Task: estimate the r²SCAN+D3(BJ) result for As3PSe6 (Pm) (remark: doubtful: the gap is so narrow that the bands may be inverted).
Answer: harmonic mean of the directional hole effective masses 0.428 m₀